First-principles data

When tetragonal Cl2Cu3O4Sr2 [I4/mmm, No. 139] (gap: own) is calculated with r²SCAN, with independent particles, the film thickness required to reach an optical density of 3 at 193 nm is 182 nm, the film refractive index at 193 nm is 1.97 and the film k at 193 nm is 0.58.